trigonal SeS in P3₁21, trigonal | r2SCAN meta-GGA | total magnetic moment per atom: 0.0 μB/atom
cubic LiTaIrGa in F-43m, cubic | r2SCAN meta-GGA | shortest Li–Ga bond length: 2.65 Å | shortest Li–Ta bond length: 2.65 Å | shortest Ta–Ir bond length: 2.65 Å
tetragonal NaNpS₂ in I4₁/amd, tetragonal | HSE06 hybrid DFT | theoretical min. direct gap: 1.22 eV
monoclinic Sc₂V₄Zn₃N₃ in C2/c, monoclinic | r2SCAN meta-GGA | maximum ρλ over the transport axes: 36.1 ×10⁻¹⁶ Ω m²
tetragonal Ba₂Ag₂CoO₂Se₂ in I4/mmm, tetragonal | r2SCAN meta-GGA | E_above_hull: 60 meV atom⁻¹ | cohesive energy: 4.30 eV per atom | calculated density: 6.80 g/cm3
monoclinic AlVW₂O₈ in P2/c, monoclinic | r²SCAN+U | E_above_hull: 38 meV atom⁻¹ | calculated density: 7.63 g/cm3
orthorhombic TiZn in Cmmm, orthorhombic | DFT (PBEsol) | mean atomic volume: 15 Å3/atom
monoclinic TlSeS in P2₁/c, monoclinic, at 6 gigapascals | HLE17 (remark: doubtful: the gap is so narrow that the bands may be crossed or inverted) | theoretical lowest direct bandgap: 0.464 eV
CrFe2GaC in P4/mmm, neutral Fe-on-Cr antisite, 30-atom cell, from the pure elements | DFT (PBEsol) | energy of formation: -0.1 eV
cubic ordered IrGa₀.₇₅Al₀.₂₅(110) surface in Im-3m, cubic | r2SCAN meta-GGA | surface energy: 1.3 J/m^2
tetragonal LaNiIrAs₂ in P4/nmm, tetragonal | r2SCAN meta-GGA | G: 52.5 GPa | Young's modulus E: 140 GPa | negative ratio of transverse to axial strain: 0.33 | calculated density: 9.88 g/cm3 | bulk modulus −V(∂P/∂V): 139 GPa | elastic anisotropy index Aᵁ: 0.02
monoclinic MgZn₂Te₃ in Cc, monoclinic, n-type conduction | r²SCAN with spin–orbit coupling | maximum PF/τ at 300 K: 8.4 ×10¹⁰ W/(m K² s) | maximum PF/τ at 600 K: 29 ×10¹⁰ W/(m K² s) | maximum PF/τ at 900 K: 57 ×10¹⁰ W/(m K² s)
calcite-type ScBO₃, valence-band holes | r²SCAN with spin–orbit coupling | S at carrier concentration 1e+18 cm⁻³ and T = 900 K: 890 μV K⁻¹ | S at carrier concentration 1e+19 cm⁻³ and T = 900 K: 692 μV K⁻¹ | S at carrier concentration 1e+20 cm⁻³ and T = 900 K: 493 μV K⁻¹ | S at carrier concentration 1e+21 cm⁻³ and T = 900 K: 296 μV K⁻¹
monoclinic Ba₂SrGa₂As₄ in C2/m, monoclinic, for T = 600 K | r²SCAN+rVV10 | κ_L,a: 0.80 W m-1 K-1 | κ_lat (b axis): 1.4 W m-1 K-1 | lattice thermal conductivity along the c axis: 0.66 W m-1 K-1
Fm-3m Cu(111) on R-3m Sb2Te3(0001) | r²SCAN+rVV10 (remark: this method failed a lab check: work of separation) | work of separation W_sep: 1.11 J/m^2
monoclinic MnFe₃B₄(100) surface in Pm, monoclinic, terminated by FeB over FeB and FeB | r2SCAN meta-GGA | vacuum work function: 4.5 eV
monoclinic Ni₂RhIr₂ in C2/m, monoclinic, wavelength: 633, thickness: 10 | r2SCAN meta-GGA | minimum plasma energy over polarizations: 3.63 eV | second-highest principal plasma energy divided by the highest: 0.94 | R at 633 nm: 77 % | Q_LSP (−ε′/ε″) at 633 nm: 0.76 | lightness L*: 90 | colour coordinate a*: -1
tetragonal Pt₆ZnBi in P4/mmm, tetragonal | r2SCAN meta-GGA | G: 56.2 GPa | Young's modulus E: 155 GPa | negative ratio of transverse to axial strain: 0.38 | calculated density: 18.6 g/cm3 | bulk modulus −V(∂P/∂V): 206 GPa | elastic anisotropy index Aᵁ: 0.14
monoclinic AgScF₄ in P2₁/c, monoclinic, n-type conduction | HSE06 with spin–orbit coupling | S at carrier concentration 1e+18 cm⁻³ and T = 600 K: -525 μV K⁻¹ | S at carrier concentration 1e+19 cm⁻³ and T = 600 K: -328 μV K⁻¹ | S at carrier concentration 1e+20 cm⁻³ and T = 600 K: -148 μV K⁻¹
monoclinic CaBi₂TcO₆ in P2₁/c, monoclinic | r2SCAN meta-GGA | electron density-of-states effective mass: 4.2 m₀ | effective density of states in the conduction band at 300 K: 2.1e+20 cm^-3 | energy separation to the next conduction band of the same spin: 0.21 eV | hole effective mass m_p*: 2.2 m₀ | m_dh*: 2.3 m₀ | valence-band effective DOS at 300 K: 9e+19 cm^-3
Fd-3m ZnGa2O4(111) on I4/m CsAgO(100) | r²SCAN+rVV10 with HSE06 band edges | band offset VBM(ZnGa₂O₄) − VBM(CsAgO): -0.658 eV | band offset CBM(ZnGa₂O₄) − CBM(CsAgO): 1.03 eV
orthorhombic ScRhIrZn in Pmmm, orthorhombic | r2SCAN meta-GGA | ΔH_f: -0.8 eV per atom
orthorhombic ScCu in Pnma, orthorhombic | r2SCAN meta-GGA | reflectivity for light of wavelength 450 nm: 48 % | reflectivity for light of wavelength 550 nm: 48 % | reflectivity for light of wavelength 633 nm: 51 % | reflectivity for light of wavelength 650 nm: 52 %
rhombohedral SnSe₂ in R-3m, rhombohedral | PBEsol, with HSE06's band energies (remark: not converged) | electron mobility along [001] (tetragonal) or [0001] (trigonal or hexagonal): 110 cm²/Vs